Computed values

r²SCAN gives HgIn2SeTe3 (space group P1) a softest optical mode frequency at q = 0 (negative if unstable) of 36.44 cm-1.

HSEsol gives α-nickel(II) sulfide (space group P63/mmc) a softest optical mode frequency at q = 0 (negative if unstable) of 120.0 cm-1.

GGA-PBEsol gives In7NAs6 (space group R3) a softest optical mode frequency at q = 0 (negative if unstable) of 52.84 cm-1.

r²SCAN predicts that Cu2LuLaO2Se2 (space group P4mm) (ε_[100] = -1.6%, uniaxial) has a softest optical mode frequency at q = 0 (negative if unstable) of 48.67 cm-1, a mean electronic dielectric constant ε_∞ of 7.304 and an orientationally averaged refractive index in the long-wavelength limit of 2.703.